DFT results

magnesium telluride (MgTe) (I-43m) | an optimally tuned hybrid (PBE-based, with a spin-orbit correction) | calculated direct–fundamental bandgap difference (optimally tuned hybrid functional): 0.17 eV